Calculated properties

We ran GLLB-SC on hexagonal Na<sub>3</sub>Ba<sub>3</sub>Sb<sub>2</sub>Bi [P-62m] and found that its effective mass of electrons is 0.25 m_0. We ran SG4 on 4H-Ge [P63/mmc] (-1.6% uniaxial strain along [11-20]) and found that its lowest optical-branch frequency at the BZ center (negative for an imaginary mode) is 42.57 cm^-1. We ran a dielectric-dependent hybrid + spin-orbit coupling on the junction between β-Al<sub>0.75</sub>In<sub>0.25</sub>GaO<sub>3</sub> and β-(Al<sub>0.125</sub>Ga<sub>0.875</sub>)<sub>2</sub>O<sub>3</sub> on a (−201) β-Al<sub>0.75</sub>In<sub>0.25</sub>GaO<sub>3</sub> substrate (remark: this method failed a lab check: barrier for holes) and found that its VBO (first layer relative to the second layer) is 0.087 eV. We ran DFT (PBEsol) on tetragonal Ti<sub>2</sub>Ru<sub>3</sub>Ni<sub>2</sub>Al<sub>3</sub> [P4mm] and found that its volume per atom is 13.1 A^3/atom.